Task: estimate the r2SCAN with spin–orbit coupling result for holes in BaF₂₂Sb₂Xe₅ [Fmmm] (remark: The holes are so heavy that they may hop rather than move in bands, which the calculation assumes).
Answer: thermoelectric power (TEP) at 600 K with doping of 1e+18 per cubic centimetre 698 μV/K, thermoelectric power (TEP) at 600 K with doping of 1e+19 per cubic centimetre 500 μV/K, thermoelectric power (TEP) at 600 K with doping of 1e+20 per cubic centimetre 300 μV/K and thermoelectric power (TEP) at 600 K with doping of 1e+21 per cubic centimetre 79 μV/K